Calculated properties

r2SCAN+D3(BJ)-ATM run on Ag2ScF5 (Immm, #71) finished: lowest optical phonon at the zone centre (negative if imaginary) = 72.79 cm⁻¹, mean electronic relative permittivity = 2.837, long-wavelength refractive index (mean over directions) = 1.684
DFT (PBEsol) run on In4P3Sb (Amm2, #38), (100) plane strained biaxially by +0.75% finished: lowest optical phonon at the zone centre (negative if imaginary) = 33.98 cm⁻¹
DFT (PBEsol) run on Ba2Ag5LaSe5S (Cm, #8), (010) biaxial strain, ε_∥ = +1%, ε_⊥ = 0 finished: lowest optical phonon at the zone centre (negative if imaginary) = 34.20 cm⁻¹
r2SCAN+D3(BJ) run on YSbOS2 (P4/nmm), on the lattice of BiSbOS2 finished: lowest optical phonon at the zone centre (negative if imaginary) = -175.6 cm⁻¹
HISS run on Ba4La2AlInO2 (I4/mmm, #139) finished: lowest optical phonon at the zone centre (negative if imaginary) = -105.5 cm⁻¹
r2SCAN+D3(BJ) run on FeS (P4/nmm), +1% uniaxial strain along [100] finished: lowest optical phonon at the zone centre (negative if imaginary) = 261.0 cm⁻¹
DFT (r2SCAN) run on Cd2GeSiAs4 (I-4), at 3 GPa finished: lowest optical phonon at the zone centre (negative if imaginary) = 43.63 cm⁻¹
GFN1-xTB (tight binding) run on Ga2AlBAs4 (P3m1, #156) finished: lowest optical phonon at the zone centre (negative if imaginary) = 33.13 cm⁻¹
DFT (r2SCAN) run on MgGaTlSe2Te2 (C2, #5), [001], [010] shear strain component = +3% finished: lowest optical phonon at the zone centre (negative if imaginary) = 50.62 cm⁻¹
rVV10 run on WHfS4 (P-6m2, #187), lattice fixed to that of WMoS4 finished: lowest optical phonon at the zone centre (negative if imaginary) = 21.64 cm⁻¹
DFT (PBEsol) run on Cd3ZnS3Te (R3m, #160) finished: lowest optical phonon at the zone centre (negative if imaginary) = 46.32 cm⁻¹
DFT (r2SCAN) run on cubic GaN, (110) plane strained biaxially by +1.2% finished: lowest optical phonon at the zone centre (negative if imaginary) = 523.9 cm⁻¹, mean electronic relative permittivity = 5.599, long-wavelength refractive index (mean over directions) = 2.366; vs observed: unstrained GaN (zinc blende, F-43m): electronic permittivity 5.35 (single crystal, 300 K); unstrained GaN (zincblende, F-43m): refractive index 2.5 (at 413 nm)
SevenNet-0 (machine-learned potential) run on InGeSb (Cm, #8), lattice fixed to that of InGeBi (remark: doubtful: it relaxed to a cell whose proportions differ from the given one's by over 8%) finished: lowest optical phonon at the zone centre (negative if imaginary) = 41.36 cm⁻¹
DFT (PBEsol) run on CdHgC4N4S4 (I-4) finished: lowest optical phonon at the zone centre (negative if imaginary) = 30.29 cm⁻¹, mean electronic relative permittivity = 3.432, long-wavelength refractive index (mean over directions) = 1.852, birefringence (extraordinary less ordinary index) = -0.175; vs observed: refractive index 1.728 (at 1060 nm, along c, 300 K)
Stillinger-Weber (force field) run on Hg4Se3S (Amm2, #38), -4.5% strain applied along the [010] axis finished: lowest optical phonon at the zone centre (negative if imaginary) = 13.51 cm⁻¹
hybrid DFT (HSE06) run on Rb2GeClBr3 (Immm) finished: lowest optical phonon at the zone centre (negative if imaginary) = -134.6 cm⁻¹